Calculated properties

Q: What does GGA-PBEsol give for orthorhombic RbNa$_{2}$ (Imma, no. 74)?
A: The cell volume is 626.2 Å³, the number of atoms in the cell is 12 and the volume per atom is 52.18 Å³.

Task: estimate the HSE result for monoclinic Sr$_{3}$Ta$_{2}$O$_{8}$ (Pc, no. 7).
Answer: unit cell volume (52 atoms) 803.4 Å³

Q: What does SevenNet-l3i5 (machine-learned potential) give for cubic CaYCd$_{2}$ (Fm$\bar{3}$m, no. 225)?
A: The volume of the conventional unit cell is 434.2 Å³ and the number of formula units Z is 4.

Q: What does PET-OMAD-S (machine-learned potential) give for rock-salt GaTe (Fm$\bar{3}$m, no. 225)?
A: The cell volume V (8 atoms) is 194.7 Å³ and the volume per atom is 24.34 Å³.

Task: estimate the r2SCAN+rVV10 result for orthorhombic MgSnSe (Imm2, no. 44).
Answer: unit cell volume 4507 Å³ and number of atoms in the cell 156

Task: estimate the r²SCAN result for monoclinic Ba$_{3}$B$_{2}$S$_{6}$ (C2/c, no. 15).
Answer: unit cell volume 1181 Å³ and number of atoms in the cell 44

Q: What does r2SCAN+rVV10 give for monoclinic Zn$_{2}$InNbN$_{4}$ (Pm, no. 6)?
A: The unit cell volume is 96.88 Å³ and the number of formula units Z is 1.

Task: estimate the r2SCAN+U+rVV10 result for cubic CaCu$_{3}$Tc$_{4}$O$_{12}$ (Im$\bar{3}$, no. 204).
Answer: unit cell volume (Z = 2) 418.0 Å³ and volume per atom 10.45 Å³

Task: estimate the MACE-MPA-0 (machine-learned potential) result for tetragonal K$_{2}$MgSnS$_{4}$ (I$\bar{4}$2m, no. 121).
Answer: unit cell volume 420.0 Å³ and number of formula units Z 2

Q: What does r²SCAN give for rhombohedral LaGaO$_{3}$?
A: The volume of the conventional unit cell (hexagonal axes, 30 atoms) is 353.7 Å³ and the volume per atom is 11.79 Å³.

Task: estimate the GGA-PBEsol result for Y2TiMnGa2B (Cm).
Answer: conventional cell volume (14 atoms) 249.2 Å³ and volume per atom 17.80 Å³

Task: estimate the GGA-PBEsol result for Li2MgGeO4 (C2/m).
Answer: unit-cell volume 140.9 Å³ and number of formula units Z 2

Q: What does GGA-PBEsol give for tetragonal HfTiTaPd (P4mm, no. 99)?
A: The unit-cell volume is 68.82 Å³ and the number of formula units Z is 1.

Task: estimate the GGA-PBEsol result for trigonal BaPb$_{2}$As$_{2}$ (P$\bar{3}$m1, no. 164).
Answer: volume of the conventional unit cell 158.5 Å³ and number of atoms in the cell 5

Q: What does r²SCAN give for tetragonal Cu$_{4}$Be (I4/mmm, no. 139)?
A: The unit-cell volume (Z = 2) is 107.2 Å³ and the volume per atom is 10.72 Å³.

Task: estimate the HSE result for trigonal Cs$_{3}$Nb$_{2}$BiO$_{9}$ (P$\bar{3}$m1, no. 164).
Answer: volume of the conventional unit cell 214.5 Å³ and number of formula units Z 1

Q: What does PET-OMat-S (machine-learned potential) give for half-Heusler ScPtSb (F-43m)?
A: The unit cell volume (12 atoms) is 260.9 Å³.

Q: What does PET-OMat-S (machine-learned potential) give for orthorhombic BaPb (Cmcm, no. 63)?
A: The unit-cell volume is 343.7 Å³ and the number of atoms in the cell is 8.

Task: estimate the r2SCAN+U result for Ru2VO6 (P21).
Answer: conventional cell volume (Z = 2) 183.8 Å³

Q: What does GGA-PBEsol give for tetragonal V$_{2}$Co$_{5}$Ni (I4/mmm, no. 139)?
A: The volume of the conventional unit cell is 167.7 Å³ and the number of formula units Z is 2.

Task: estimate the PET-OMat-S (machine-learned potential) result for tetragonal Hf$_{4}$Zr$_{3}$C$_{3}$N$_{4}$ (I4mm, no. 107).
Answer: unit cell volume 342.9 Å³ and number of formula units Z 2

Q: What does GGA-PBE give for monoclinic Cr$_{2}$HfAlN$_{4}$ (P2/m, no. 10)?
A: The volume of the unit cell (Z = 1) is 76.92 Å³ and the volume per atom is 9.614 Å³.

Task: estimate the optB86b-vdW result for triclinic ThPa$_{2}$Te$_{9}$ (P$\bar{1}$, no. 2).
Answer: unit cell volume (24 atoms) 779.0 Å³

Task: estimate the optB86b-vdW result for cubic YZrPtPd (F$\bar{4}$3m, no. 216).
Answer: unit cell volume (Z = 4) 313.9 Å³ and volume per atom 19.62 Å³